DFT-r2SCAN run on Ge4HfMn3Ti in No. 42 (remark: doubtful: it includes the strain energy of another functional's geometry) finished: formation energy per atom = -0.29 eV/atom
r²SCAN+rVV10 run on SrCaZnAs2 in Cmc21 finished: formation energy per atom = -1.19 eV/atom
OFR2 run on Cs2H4Sr in No. 139 finished: formation energy per atom = -0.39 eV/atom
DFT-r2SCAN run on Zr4PTe5 in C2/m finished: formation energy per atom = -1.17 eV/atom
DFT-r2SCAN run on Mg2Pd9Rh in No. 123 finished: formation energy per atom = -0.29 eV/atom
DFT-PBEsol run on Br2IRb in No. 166 finished: formation energy per atom = -1.11 eV/atom
DFT (LDA) run on 2H-S2Sn finished: formation energy per atom = -0.50 eV/atom; vs experiment: formation enthalpy -167 kJ/mol (298 K)
DFT-PBEsol run on Ir4AgCu in Amm2 finished: formation energy per atom = 0.34 eV/atom
DFT-r2SCAN run on MgFe47Ge16 in I4/mmm finished: formation energy per atom = -0.06 eV/atom
r²SCAN+rVV10 run on AsB5N4 in No. 1 finished: formation energy per atom = -1.08 eV/atom
DFT-r2SCAN run on Ag3SbTe3 in No. 161 finished: formation energy per atom = -0.08 eV/atom
DFT-r2SCAN run on EuNiGeSi in Cmcm finished: formation energy per atom = -0.71 eV/atom
DFT (LDA) run on AgGeSiP3 in Cm (remark: doubtful: it includes the strain energy of another functional's geometry) finished: formation energy per atom = -0.06 eV/atom
rev-vdW-DF2 run on BrIPdTe in No. 2 finished: formation energy per atom = -0.32 eV/atom
DFT-r2SCAN run on As3Ir4SbTe4 in No. 1 (remark: doubtful: two programs disagree under PBEsol) finished: formation energy per atom = -0.50 eV/atom
DFT-r2SCAN run on Ca3Si4Y3 in No. 38 finished: formation energy per atom = -0.66 eV/atom
r²SCAN+rVV10 run on Ba2GeSe5 in No. 14 finished: formation energy per atom = -1.41 eV/atom
DFT-PBEsol run on Sc3Pd2Zn in P4/mmm finished: formation energy per atom = -0.73 eV/atom
r²SCAN+rVV10 run on LiSnSi3P4 in C2/m finished: formation energy per atom = -0.26 eV/atom
SevenNet-0 (machine-learned potential) run on Zn2Zr3O8 in C2/m finished: formation energy per atom = -2.63 eV/atom
r²SCAN+rVV10 run on MoPt2Se4Te2 in No. 12 finished: formation energy per atom = -0.32 eV/atom
DFT-PBEsol run on HfPtSi in No. 62 finished: formation energy per atom = -1.18 eV/atom
DFT-r2SCAN run on Ge2PdRh in No. 11 finished: formation energy per atom = -0.51 eV/atom
DFT-PBEsol run on BiIn2Se in No. 74 finished: formation energy per atom = -0.17 eV/atom